{"formula": "Bi2Sb2S3Se3", "sg": "R3m", "xc": "r2SCAN+D3(BJ)", "conventional cell volume (hexagonal axes) [Å³]": 796.0, "number of formula units Z": 3}
{"formula": "Si3C2Ge", "sg": "P3m1, No. 156", "xc": "PBE+D3(BJ)", "volume of the unit cell [Å³]": 76.64, "number of atoms in the cell": 6}